DFT results

Compound & Symmetry & Case & Functional & Remark & Result \\
\hline
ordered Ga2S2Se0.5Te0.5 & C2/m, No. 12 & at 12 GPa & r2SCAN & - & density of states within about 0.2 eV of the Fermi level 0.378 states/eV per atom \\
Ti3Te4 & C2/m, No. 12 & at 4.5 GPa & PBEsol & doubtful: the average over energy may be far from the value at the Fermi level itself, and can even change the other way & density of states within about 0.2 eV of the Fermi level 0.705 states/eV per atom \\
NbHfTaC3 & Imm2 & - & r2SCAN & - & density of states within about 0.2 eV of the Fermi level 0.280 states/eV per atom; Drude plasma energy (mean over directions) 6.350 eV; resistivity times mean free path, ρλ (mean over directions) 10.13 10⁻¹⁶ Ω m² \\
LaYIrPd & F-43m, No. 216 & - & rVV10 & - & density of states within about 0.2 eV of the Fermi level 0.612 states/eV per atom; mean Fermi velocity 5.372 10⁵ m/s \\
ScNiGa & P-62m, No. 189 & -1.5% uniaxial strain along [1-100] & PBEsol & doubtful & density of states within about 0.2 eV of the Fermi level 0.709 states/eV per atom; energy relative to the unstrained cell 1.193 meV/atom \\
Mg4Y3Cu2 & - & thin (001)-oriented layer, about 8 Å thick (on the ordered crystal's own axes), with Sc for the outermost Y & WC & doubtful & density of states within about 0.2 eV of the Fermi level 0.827 states/eV per atom \\
YZnIn & C2/m, No. 12 & - & SOGGA & - & density of states within about 0.2 eV of the Fermi level 0.705 states/eV per atom \\
ordered In0.75Ga0.25Te & Pmmm, No. 47 & -1.6% uniaxial strain along [010] & LDA & - & density of states within about 0.2 eV of the Fermi level 0.443 states/eV per atom \\
ScTiNbAu & P4mm, No. 99 & - & PBEsol & - & density of states within about 0.2 eV of the Fermi level 1.112 states/eV per atom; shear modulus (Hill average) 41.79 GPa; Young's modulus (Hill average) 112.7 GPa; elastic constant C11 151.2 GPa; elastic constant C12 117.5 GPa; elastic constant C13 100.4 GPa \\
hcp zinc & - & - & WC & - & density of states within about 0.2 eV of the Fermi level 0.182 states/eV per atom; mean Fermi velocity 14.59 10⁵ m/s \\
SrCa2Zn2 & Cmmm, No. 65 & - & HSE06 & - & density of states within about 0.2 eV of the Fermi level 0.661 states/eV per atom \\
Zr4SnC2Sb & P-6m2, No. 187 & at 9 GPa & MS-B86bl & - & density of states within about 0.2 eV of the Fermi level 0.419 states/eV per atom \\